Interstitial Mg in normal spinel TiMg2O4 was studied in r2SCAN with HSE06 band edges (remark: further charges may be stable), where its (2+/+) defect level above the top of the valence band equals 3.30 eV and its (2+/+) defect level below the bottom of the conduction band equals 3.00 eV.
Mg2HgZn2Te5 [R3m] was studied in DFT (PBEsol), where its lowest optical-branch frequency at the BZ center (negative for an imaginary mode) equals 16.77 cm-1.
Within r2SCAN+rVV10, monoclinic CeK2CsBr8 [P2/m] is found to have a visible light transmittance of a 10 nm film of 85 %, a spectral width of the hyperbolic regime of 1.28 eV and a mean imaginary part of the interband dielectric function from 800 to 2500 nm of 0.04.
weberite-type CrNiAg2F7 was studied in r2SCAN+U, where its root-mean-square displacement of chromium atoms along a at 298 K equals 0.067 Å, its u_rms(Cr) along b at 298 K equals 0.076 Å, its r.m.s. amplitude of thermal vibration of Cr along the c-axis at T = 298 K equals 0.087 Å, its root-mean-square displacement of fluorine atoms along a at 298 K equals 0.118 Å, its u_rms(F) along b at 298 K equals 0.133 Å and its r.m.s. amplitude of thermal vibration of F along the c-axis at T = 298 K equals 0.132 Å.
orthorhombic BiSbSe3 was studied in hybrid DFT (HSE06), where its computed smallest valence-to-conduction band separation at the same k-point equals 1.32 eV and its computed Eg (with SOC) equals 1.08 eV.
Ti5Si3 on top of Si(110), with interfacial Ge was studied in r2SCAN with HSE06 band edges (remark: this method failed its lab check), where its n-SBH equals 0.31 eV and its p-SBH equals 0.81 eV.
tetragonal YB2C2 [I4/mcm] was studied in DFT (r2SCAN), where its C-site Vzz equals 2.15 ×10²¹ V/m² and its asymmetry parameter of the electric field gradient at C equals 0.15.
Within r2SCAN+rVV10, C4H12N2O13Si6 [C2/c] is found to have a mean Bader atomic volume of nitrogen of 10.8 Å^3, a mean Bader atomic volume of hydrogen of 4.6 Å^3, a mean Bader atomic volume of silicon of 2.7 Å^3, a mean Bader atomic volume of carbon of 7.8 Å^3 and a mean Bader atomic volume of oxygen of 17.9 Å^3.
Within r2SCAN + SOC, HfCoPtZn [F-43m] is found to have a Co orbital moment for magnetization along the a axis of 0.051 μ_B, a Pt orbital moment for magnetization along the a axis of 0.031 μ_B and an orbital magnetic moment of cobalt with spins along the b axis of 0.051 μ_B.
Within DFT (r2SCAN), orthorhombic In8Au2Pd3 [Cmmm] is found to have a spectral width of the hyperbolic regime of 0.00 eV and a mean imaginary part of the interband dielectric function from 800 to 2500 nm of 41.
Rb2TaTe3 [P-1] was studied in r2SCAN+rVV10, where its ΔEf equals -0.86 eV/atom.
Within r2SCAN with HSE06 band edges, the a-Al2O3/Ni3In interface (remark: a learned potential made the glass; doubtful) is found to have a p-SBH of 4.313 eV.
Within LDA (VWN), Lu10CuAu [I4/mmm] is found to have a N(E) within ~0.4 eV of EF of 1.293 states/eV per atom.
Within TM, the (10-11) surface of rhombohedral Ni2PdCo2 [R-3m] (6.6 Å film) is found to have a computed energy gap of 0.00 eV.
monoclinic BiGa2Sc8 [C2/m] was studied in DFT (r2SCAN), where its ΔEf equals -0.40 eV/atom.
trigonal KNiAu3C6N6 [P312] was studied in DFT (r2SCAN), where its magnitude of e²qQ/h at the Ni site equals 2.34 MHz, its Ni NQR frequency ν_NQR (highest line) equals 1.17 MHz, its asymmetry parameter of the electric field gradient at C equals 0.04, its N-site Vzz equals -6.14 ×10²¹ V/m² and its asymmetry parameter of the electric field gradient at N equals 0.06.